Ta2WN3 in Cm, #8 | PBEsol | intrinsic resistivity at 300 K 30.1 μΩ cm
SrNiGe3 in I4mm, #107 | r²SCAN | intrinsic resistivity at 300 K 20.0 μΩ cm